formula  symmetry  functional  result
Mn2GeTe2F2  #115  r2SCAN meta-GGA  distance to the next valence band of its spin 0.27 eV
sodium lanthanum cerium selenide Na4La3CeSe8  #166  r2SCAN+rVV10  distance to the next valence band of its spin 1.47 eV; distance to the valence top of the other spin 1.46 eV
Li2PdF5  Cmcm  r2SCAN meta-GGA  distance to the next valence band of its spin 0.00 eV
cesium potassium cobalt chloride Cs2KCoCl6  #71  r2SCAN+U+rVV10  distance to the next valence band of its spin 0.00 eV